Simulation summary

* CaF4Hg2 (space group I4/mmm): r²SCAN electronic permittivity by r2SCAN 3.36
* BiCl6KTl2 (space group R-3): r²SCAN electronic permittivity by r2SCAN 3.31
* Br6OSr4 (space group P6_3mc): r²SCAN electronic permittivity by r2SCAN 3.31
* O3Rh2 (space group P2_1/m): r²SCAN electronic permittivity by r2SCAN 10.37
* HgCl·H2O (space group C2): r²SCAN electronic permittivity by r2SCAN 3.52
* CaCu2S2 (space group P-3m1): r²SCAN electronic permittivity by r2SCAN 7.39
* Na3As (space group P63cm): r²SCAN electronic permittivity by r2SCAN 7.33
* spinel MgSc2Se4 (space group Fd-3m): r²SCAN electronic permittivity by r2SCAN 6.64